C54 TiSi2 in Fddd by r2SCAN meta-GGA -> first-shell Ti bond distance (max.) 2.778 Å
TiPdGe in Pnma, -0.5% uniaxial strain along [001] by r2SCAN meta-GGA -> first-shell Ti bond distance (max.) 3.390 Å, strain averaged over the two transverse directions 0.162 %